Computed values

Crystal  Space group  System  Theory  Defect formation energy at mid-gap [eV]
Mg2Pt3O8 (magnesium platinum oxide)  C2/m  Sc(Mg) center, chemical potential limit: equilibrium with host decomposition phases  r2SCAN with HSE06 band edges  1.60